Compound, Space group, Theory, Superconducting temperature by anisotropic Eliashberg theory in r2SCAN [K]
Ir2Si, Fm-3m, anisotropic Eliashberg theory in r²SCAN, 1.8